DFT results

Formula & Symmetry & Functional & States at the Fermi level [per eV per atom] \\
\hline
FeCoB$_2$ & Pmn2$_1$ & r2SCAN & 0.45 \\